| Crystal | Space group | System | measured | Functional | Remark | Result |
|---|---|---|---|---|---|---|
| pseudowollastonite-type strontium metasilicate | - | - | - | hybrid DFT (HSE06) | - | calculated band-gap energy 6.40 eV |
| La2CuS4 | P21/m | - | - | DFT (r2SCAN) | - | bare plasma frequency ω_pl 2.93 eV; Fermi velocity v_F (rms) 9.07 ×10⁵ m/s; ρ·λ 51.7 ×10⁻¹⁶ Ω m²; min. plasma freq. 0.06 eV; Drude plasma energy (maximum over directions) 5.08 eV; best-axis ρλ 17.3 ×10⁻¹⁶ Ω m² |
| β-PaH3 | Pm-3n | - | - | DFT (r2SCAN) | - | spectral position of the reflectivity minimum 440 nm; dip reflectivity R_dip 26 % |
| CaNbRh | P4/nmm | - | - | r2SCAN+rVV10 | - | Ca 3d PDOS at E_F (states/eV/Ca atom) 0.48; Nb 4d PDOS at E_F (states/eV/Nb atom) 0.51; Rh 4d PDOS at E_F (states/eV/Rh atom) 0.25 |
| Sr4Pd2Ga3 | C2/m | - | - | DFT (r2SCAN) | - | CIELAB lightness 82; CIELAB a* (+ red, − green) -2; b* (CIELAB color) 14; C* value in CIELAB color space 14 |
| CuBe2AlO4 | P-3m1 | temperature: 300 | - | Boltzmann equation in the hybrid HSE06 | - | HSE06-BTE ⟨κ_l⟩ at 300 K 86.11 W m⁻¹ K⁻¹; lowest principal lattice thermal conductivity (LTC) at 300 K from an HSE06 phonon BTE calculation 55.56 W m⁻¹ K⁻¹; ratio of maximum to minimum directional lattice thermal conductivity at 300 K from the Boltzmann transport equation with HSE06 1.83; HSE06 mean relative line width of the phonon modes at 300 K from the Peierls-Boltzmann equation 0.40 %; coherence fraction κ_C/κ_L at 300 K (HSE06, BTE) 0.35 % |
| CsKTiSe3 | C2/m | - | - | r2SCAN+rVV10 | - | magnitude of e²qQ/h at the K site 1.54 MHz; highest pure quadrupole resonance frequency of potassium 0.785 MHz; titanium electric field gradient (V_zz) 4.62 ×10²¹ V/m²; asymmetry parameter of the electric field gradient at Ti 0.27; magnitude of e²qQ/h at the Ti site 27.6 MHz; highest pure quadrupole resonance frequency of titanium 5.87 MHz |
| Zr2Pd3 | Cmcm | - | - | DFT (r2SCAN) | - | elastic stiffness C44 24.5 GPa; elastic stiffness C55 43.5 GPa; elastic stiffness C66 34.6 GPa |
| AlCrO2 | R-3m | - | - | hybrid DFT (HSE06) | - | net spin moment 0.00 μB per atom |
| (O2)Bi2F7 | C2/m | - | - | r2SCAN+rVV10 | - | nearest-neighbour spacing d(O–O) 1.18 angstrom; nearest-neighbour bond length d(Bi–F) 2.23 angstrom |
| zinc monoselenide (ZnSe) | R3m | - | ZnSe (F-43m): electronic permittivity 6.2, refractive index 2.42 (infrared) | hybrid DFT (HSE06) | - | ε_∞ 6.00; refractive index 2.45; refractive index anisotropy (Δn) 0.009; normal-incidence reflectivity from ε_∞ 0.177; optical polarizability 6.79 Å³ per formula unit |
| InSn5Se6 | C2/m | - | - | r2SCAN+rVV10 | - | In 5s PDOS at E_F (states/eV/In atom) 0.74; In 5p PDOS at E_F (states/eV/In atom) 0.063; Sn 5s PDOS at E_F (states/eV/Sn atom) 0.053; Sn 5p PDOS at E_F (states/eV/Sn atom) 0.17; Se 4p PDOS at E_F (states/eV/Se atom) 0.18 |
| Hf2Pd2Au2InAl | P-4m2 | - | - | DFT (r2SCAN) | - | density of states at the Fermi energy including spin-orbit interaction 0.41 per eV per atom |
| Ca3AuIn3Si2 | P-62m | - | - | DFT (r2SCAN) | - | imaginary part of the interband dielectric function at 0.5 eV 7.5; imaginary part of the interband dielectric function at 0.75 eV 9.2; imaginary part of the interband dielectric function at 1 eV 16; imaginary part of the interband dielectric function at 1.25 eV 32; imaginary part of the interband dielectric function at 1.5 eV 36; imaginary part of the interband dielectric function at 2 eV 32 |
| Bi4SiSe8 | F-43m | - | - | DFT (r2SCAN) | - | V/N 30.8 Å^3/atom |
| BiSiSe3 | R-3 | holes | - | r2SCAN with spin–orbit coupling | The undoped crystal's own electrons and holes change the coefficient by 10 μV/K or more up to 10¹⁸ per cm³ at 600 K and up to 10¹⁹ at 900 K, and the second set's often at heavier doping and lower temperature too. Those values hang on the gap, and on giving electrons and holes the same relaxation time. r2SCAN usually makes a gap too narrow. HSE06 gives these bands a gap of 0.72 eV | maximum PF/τ at 300 K 3.3 ×10¹⁰ W/(m K² s); maximum PF/τ at 600 K 12 ×10¹⁰ W/(m K² s); maximum PF/τ at 900 K 23 ×10¹⁰ W/(m K² s) |